Computed values

* ZrTaO3F3 (space group R3): r2SCAN meta-GGA calculated density 4.85 g/cm^3, cohesion energy 6.68 eV per atom
* BaNiS2(100) (space group P4/nmm, no. 129), 6.6 Å thin film: r2SCAN meta-GGA work function φ 3.95 eV
* Cl9Mo2Rb3 (space group R3m, no. 160): DFT (PBE) net magnetic moment μ 0.43 μB/atom
* Hf2TiC2N (space group P3m1): DFT (PBEsol) (remark: without LO-TO splitting) highest phonon wavenumber at q = 0 (without LO–TO splitting) 668 cm⁻¹
* Co2Cs3Fe2O8 (space group C2, no. 5): r2SCAN+U calculated electronic band gap 1.03 eV
* AgCu3P8 (space group P-1, no. 2): HSE06 hybrid DFT calculated Eg^dir 1.58 eV, calculated density 4.48 g/cm^3
* Be2CaP2 (space group P-3m1, no. 164): r2SCAN+rVV10 calculated density 2.50 g/cm^3, energy above the convex hull of competing phases -125 meV/atom, cohesion energy 4.29 eV per atom
* CsInS6Si2 (space group I4/mcm, no. 140): r2SCAN+rVV10 calculated density 2.73 g/cm^3, cohesion energy 4.07 eV per atom